{"formula": "Cs3InSbAs", "sg": "Ima2", "xc": "r²SCAN+rVV10", "magnetic moment [μB/atom]": 0.00}
{"formula": "CoMnNbTi", "sg": "P4mm", "xc": "r²SCAN + SOC", "orbital moments (spins along c, Ti) [μB]": -0.002, "orbital moments (spins along c, Nb) [μB]": -0.003, "orbital moments (spins along c, Mn) [μB]": 0.000, "orbital moments (spins along c, Co) [μB]": 0.046, "orbital moments (spins along a, Nb) [μB]": -0.003}
{"formula": "RbMgAsI6", "sg": "P312", "case": "interstitial I", "xc": "r²SCAN+rVV10 with HSE06 band edges", "unpaired electrons (charge +1)": 0.00, "unpaired electrons (charge 0)": 1, "unpaired electrons (charge -1)": 0.00}
{"formula": "ScNiRbF6", "sg": "Imma", "xc": "r²SCAN+U", "distance to the next valence band of its spin [eV]": 0.08}
{"formula": "Ca2SrBaS4", "sg": "Cmmm", "xc": "hybrid DFT (HSE06)", "theoretical band gap [eV]": 3.30}
{"formula": "Sn2Ni9Sb", "sg": "P4/mmm", "case": "119Sn nuclear gamma resonance (NGR) spectrum", "xc": "DFT (r2SCAN)", "isomer shift against CaSnO3 or SnO2 (Sn) [mm/s]": 1.39, "quadrupole splitting (Sn) [mm/s]": 0.00, "field gradient Vzz (Sn) [×10²¹ V/m²]": -0.049, "field gradient's asymmetry (Sn)": 0.00}
{"formula": "Bi3Sc5S(0001) slab", "sg": "P63/mcm", "case": "Sc3Bi3-terminated, with Sc2S beneath", "xc": "DFT (r2SCAN)", "work function [eV]": 3.64}
{"formula": "Al8Fe4Ti", "sg": "I4/mmm", "xc": "DFT (r2SCAN)", "formation energy [eV/atom]": -0.32}
{"formula": "Hf3Rh4Zn", "sg": "R-3m", "xc": "DFT (r2SCAN)", "states at the Fermi level [per eV per atom]": 0.79}
{"formula": "Pt12Pd3Mo", "sg": "P4/mmm", "xc": "DFT (r2SCAN)", "site moments (Mo) [μB]": -0.30}
{"formula": "Ta2AlLaO8", "sg": "P2", "xc": "HSE06+BSE", "remark": "doubtful", "binding energy of the lowest direct exciton [eV]": 0.799, "energy of the lowest bright exciton [eV]": 4.725, "onset of strong absorption (10 per μm) [eV]": 4.739, "reflectance at 589 nm [%]": 14.11, "refractive index at 589 nm": 2.203}
{"formula": "In2Fe3La5", "sg": "I213", "xc": "DFT (r2SCAN)", "mean Bader charge (La) [e]": 0.97, "mean Bader charge (Fe) [e]": -1.02, "mean Bader charge (In) [e]": -0.89}